First-principles data

DFT (PBEsol) predicts that In2GaAlO6 (Cm) has a cell volume V of 223.9 Å³ and a number of atoms in the cell of 20.
vdW-DF3-opt2 gives ordered Cd₀.₅Zn₀.₅BeTe₂ (I4̄) a cell volume (16 atoms) of 425.6 Å³.
DFT (PBE) predicts that WTiO4 (Cmmm) has a cell volume V of 132.6 Å³, a number of atoms in the cell of 12 and a volume per atom of 11.05 Å³.
CHGNet 0.3.0 (machine-learned potential) gives C1b NiMnSb a unit cell volume (12 atoms) of 207.7 Å³.